Computed values

PET-MAD-S 1.6 (machine-learned potential) run on rhombohedral Li4RaSb2 [R-3m, no. 166], (0001)-plane biaxial strain: -0.5% finished: lowest optical-branch frequency at the BZ center (negative for an imaginary mode) = 45.60 cm-1
SevenNet-0 (machine-learned potential) run on tetragonal SrNi2P2 [I4/mmm, no. 139] finished: lowest optical-branch frequency at the BZ center (negative for an imaginary mode) = 88.73 cm-1
DFT-r2SCAN run on cubic BNbO4 [F-43m, no. 216], (001)-plane biaxial strain: +2% finished: lowest optical-branch frequency at the BZ center (negative for an imaginary mode) = 52.05 cm-1, ⟨ε_∞⟩ = 2.703, direction-averaged n(0) = 1.644, extraordinary minus ordinary refractive index = -0.034
HSEsol run on NbIrCo2 [P4/mmm], -0.8% biaxial strain in the (110) plane finished: lowest optical-branch frequency at the BZ center (negative for an imaginary mode) = 166.2 cm-1
DFT-HSE06 run on hexagonal Na3Sr3AsSb2 [P-62m, no. 189], in the Na3Ba3AsSb2 lattice finished: lowest optical-branch frequency at the BZ center (negative for an imaginary mode) = 63.40 cm-1
PET-OMat-S (machine-learned potential) run on B4P2BiSb [P-4m2] finished: lowest optical-branch frequency at the BZ center (negative for an imaginary mode) = 90.15 cm-1
DFT-r2SCAN run on rhombohedral ordered Sn0.8Ge0.2Se [R-3m, no. 166] finished: lowest optical-branch frequency at the BZ center (negative for an imaginary mode) = -76.14 cm-1
DFT (LDA) run on orthorhombic ordered In0.75Al0.25Sb0.25P0.75 [Pmm2, no. 25] finished: lowest optical-branch frequency at the BZ center (negative for an imaginary mode) = 60.44 cm-1
DFT-r2SCAN run on tetragonal Ta2MoRh [P4/mmm, no. 123] (remark: doubtful: differences from other cells or methods may come from unequal k-meshes, smearings or other settings) finished: lowest optical-branch frequency at the BZ center (negative for an imaginary mode) = 101.0 cm-1
DFT (LDA) run on orthorhombic Li2H4O2BrI [Pmm2, no. 25], -1% strain applied along the [001] axis finished: lowest optical-branch frequency at the BZ center (negative for an imaginary mode) = 48.04 cm-1, ⟨ε_∞⟩ = 3.412, direction-averaged n(0) = 1.847
PET-OMat-S (machine-learned potential) run on trigonal VTi2SiC4 [P3m1, no. 156], -1.5% strain applied along the [11-20] axis finished: lowest optical-branch frequency at the BZ center (negative for an imaginary mode) = 91.02 cm-1
PET-MAD-S 1.6 (machine-learned potential) run on trigonal In4Al2PN5 [P3m1, no. 156] finished: lowest optical-branch frequency at the BZ center (negative for an imaginary mode) = 45.87 cm-1
DFT-r2SCAN run on tetragonal NaHS [I4/m, no. 87], (001)-plane biaxial strain: +2.4% finished: lowest optical-branch frequency at the BZ center (negative for an imaginary mode) = 39.86 cm-1, ⟨ε_∞⟩ = 3.126, direction-averaged n(0) = 1.768, extraordinary minus ordinary refractive index = -0.065
rVV10 run on As2Se3 [P-3m1] finished: lowest optical-branch frequency at the BZ center (negative for an imaginary mode) = 37.81 cm-1
SevenNet-l3i5 (machine-learned potential) run on monoclinic Ni3PdPt4Pb4 [Cm, no. 8] finished: lowest optical-branch frequency at the BZ center (negative for an imaginary mode) = 30.18 cm-1
DFT-PBEsol run on orthorhombic Sb3GaN2As2 [Cmm2, no. 35], in the In3GaN2As2 lattice finished: lowest optical-branch frequency at the BZ center (negative for an imaginary mode) = -120.9 cm-1